Computed values

Ba₃Ga₄ in Immm, orthorhombic; DFT (r2SCAN); atomic volume 32.7 Å^3/atom
AgCu8 in P-31m; GFN1-xTB (tight binding); atomic volume 14.5 Å^3/atom
Ti₂PN in P6₃/mmc, hexagonal; r2SCAN+rVV10; atomic volume 12.1 Å^3/atom
MgBi2 in Cmcm; r2SCAN+rVV10; atomic volume 29.2 Å^3/atom